Computed values

La3RhSi2 (No. 62)
functional: HSE06
calculated band gap: 0.00 eV

RbIrTe2 (No. 166)
functional: r2SCAN+rVV10
distance to the next valence band: 0.10 eV

Pb6Bi2Se2S7 (No. 166)
functional: r2SCAN+rVV10
mean Bader charge (Pb): 1.05 e
mean Bader charge (Bi): 1.17 e
mean Bader charge (Se): -0.67 e
mean Bader charge (S): -1.05 e

Rb2Ca2USe6 (No. 12)
functional: r2SCAN+rVV10
volume: 32.6 Å³ per atom

LaNb7S16 (Pmma)
functional: r2SCAN+rVV10
formation energy: -1.23 eV per atom

ordered Cd0.8Hg0.2S0.2Te0.8 (No. 160)
functional: PBEsol+D3
formation energy: -0.28 eV per atom

BaCuScS3 (No. 63), calculated at 600 K
functional: r2SCAN
lattice thermal conductivity (a): 2.1 W/(m K)
lattice thermal conductivity (b): 1.2 W/(m K)
lattice thermal conductivity (c): 1.4 W/(m K)

Ba2CuF6 (No. 64)
functional: r2SCAN
mean phonon frequency (Ba): 102 cm-1
mean phonon frequency (Cu): 220 cm-1
mean phonon frequency (F): 245 cm-1